Ni₃Sn(PO₄)₄ (space group Pm) was studied in r2SCAN+U, where its states at Fermi level with spin-orbit coupling equals 0.08 per eV per atom. BaPtBiSb (space group Cmcm) was studied in r2SCAN+rVV10, where its states at Fermi level with spin-orbit coupling equals 0.39 per eV per atom. Within r²SCAN, HfGa₂Al (space group I4/mmm) is found to have a states at Fermi level with spin-orbit coupling of 0.26 per eV per atom. Within r²SCAN, Y₂Pt₃GaGe₄ (space group P-4m2) is found to have a states at Fermi level with spin-orbit coupling of 0.24 per eV per atom.